DFT results

| formula | symmetry | method | unit-cell volume [Å³] | number of formula units Z |
|---|---|---|---|---|
| Li₂TcBr₆ | C2/m, No. 12 | r2SCAN+rVV10 | 463.0 | 2 |